DFT results

Compound	Symmetry	experiment	Functional	Result
Pm-3m LaPd3(110) on P21/c Co2Al9(001)	-	-	r²SCAN+rVV10	interfacial work of separation 3.68 J/m^2; shortest interfacial contact distance 2.42 Å; contact potential -0.253 eV
Pd$_3$CuAl$_4$	R3, no. 146	-	r²SCAN	Cu NQCC (absolute value) 0.935 MHz; frequency of the uppermost Cu NQR line 0.468 MHz
tetragonal Cu$_2$ZnSiTe$_4$(001)/B3 AlSb(110) junction	-	-	r²SCAN+rVV10	interfacial work of separation 0.50 J/m^2; shortest interfacial contact distance 2.40 Å; interfacial dipole energy -0.12 eV
monoclinic Dy2O3	C2/m	Dy2O3 (Ia-3): bulk modulus 150 GPa (293 K)	r²SCAN	bulk modulus 161 GPa